α-quartz SiO2 (P3221) | DFT (LDA) | unit cell volume 109.2 Å³ | number of formula units Z 3 | volume per atom 12.13 Å³
ScPS$_2$ (Cm) | rev-vdW-DF2 | unit cell volume (16 atoms) 366.0 Å³
Co$_3$Mg$_2$Ge (P6$_3$/mmc) | DFT-r2SCAN | unit cell volume 165.2 Å³ | number of atoms in the cell 12
C2O2F6 (C2) | r²SCAN+rVV10 | unit cell volume (Z = 2) 240.0 Å³ | volume per atom 12.00 Å³
VRbNF$_3$ (P4mm) | DFT-r2SCAN | unit cell volume (6 atoms) 98.10 Å³ | volume per atom 16.35 Å³
BaLi$_2$Te$_2$ (P-3m1) | DFT-r2SCAN | unit cell volume (5 atoms) 158.1 Å³ | volume per atom 31.61 Å³
Ta$_3$ZrSi$_2$ (Fmm2) | r²SCAN+SOC | unit cell volume 400.9 Å³ | number of atoms in the cell 24
ordered Sn$_{0.25}$Si$_{0.75}$ (R3m) | HISS | unit cell volume (hexagonal axes, 24 atoms) 555.9 Å³
Hf3Ru2Ni (P4/mmm) | MACE-MPA-0 (machine-learned potential) | unit cell volume (6 atoms) 100.4 Å³
LuYO$_3$ (P3m1) | PET-OMat-S (machine-learned potential) | unit cell volume (5 atoms) 66.06 Å³
AlNaCs$_2$As$_2$ (Ibam) | r²SCAN+rVV10 | unit cell volume (24 atoms) 730.8 Å³ | volume per atom 30.45 Å³
IrRbSbO$_6$ (P312) | MACE-MPA-0 (machine-learned potential) | unit cell volume 164.0 Å³ | number of atoms in the cell 9
Lu$_7$CsS$_{11}$ (Cmce) | DFT-PBEsol | unit cell volume 3709 Å³ | number of formula units Z 8 | volume per atom 24.40 Å³
Mg3Au4Ga (P4/mmm) | DFT-r2SCAN | unit cell volume 138.0 Å³ | number of formula units Z 1
Na2ScGaS4 (I-4) | DFT-r2SCAN | unit cell volume 397.3 Å³ | number of formula units Z 2
Sc2S3 (Fddd) | DFT-r2SCAN | unit cell volume (Z = 16) 1709 Å³ | volume per atom 21.36 Å³